Cu6NbVTe8 in P-42m by r2SCAN+rVV10 => electrons per atom (filled shells, Te 5s) 1.8, band centre from the valence band top (filled shells, Te 5s) -11.46 eV, electrons per atom (filled shells, Te 5p) 4.5, band centre from the valence band top (filled shells, Te 5p) -3.04 eV
cubic MnIr7 in Fm-3m by r2SCAN meta-GGA => electrons per atom (filled shells, Mn 3d) 5.5, band centre from the Fermi level (filled shells, Mn 3d) -2.82 eV, electrons per atom (filled shells, Ir 5d) 7.9, band centre from the Fermi level (filled shells, Ir 5d) -3.73 eV
cubic DyAl3 in Pm-3m by r2SCAN meta-GGA => electrons per atom (filled shells, Dy 5d) 2.8, band centre from the Fermi level (filled shells, Dy 5d) -2.52 eV, electrons per atom (filled shells, Al 3p) 2.0, band centre from the Fermi level (filled shells, Al 3p) -3.25 eV
HfZrMoAu in P4mm by r2SCAN meta-GGA => electrons per atom (filled shells, Hf 5d) 3.0, band centre from the Fermi level (filled shells, Hf 5d) -2.19 eV, electrons per atom (filled shells, Zr 4d) 3.0, band centre from the Fermi level (filled shells, Zr 4d) -2.02 eV, electrons per atom (filled shells, Mo 4d) 5.5, band centre from the Fermi level (filled shells, Mo 4d) -1.64 eV
rhombohedral Cs2Pa3NpO12 in R-3m by r2SCAN meta-GGA => electrons per atom (filled shells, Np 6d) 1.7, band centre from the valence band top (filled shells, Np 6d) -3.41 eV, electrons per atom (filled shells, Np 5f) 3.5, band centre from the valence band top (filled shells, Np 5f) -2.24 eV, electrons per atom (filled shells, O 2p) 4.6, band centre from the valence band top (filled shells, O 2p) -1.95 eV
tetragonal Mg6PdIn in P4/mmm by r2SCAN meta-GGA => electrons per atom (filled shells, Pd 4d) 9.7, band centre from the Fermi level (filled shells, Pd 4d) -3.15 eV, electrons per atom (filled shells, In 5s) 1.7, band centre from the Fermi level (filled shells, In 5s) -5.60 eV, electrons per atom (filled shells, In 5p) 3.6, band centre from the Fermi level (filled shells, In 5p) -2.53 eV
AcSbF8 in P21/m by r2SCAN meta-GGA => electrons per atom (filled shells, Sb 5p) 0.8, band centre from the valence band top (filled shells, Sb 5p) -4.85 eV, electrons per atom (filled shells, F 2p) 5.6, band centre from the valence band top (filled shells, F 2p) -2.22 eV
hexagonal MnIrGa in P-62m by r2SCAN meta-GGA => electrons per atom (filled shells, Ga 4p) 2.4, band centre from the Fermi level (filled shells, Ga 4p) -3.95 eV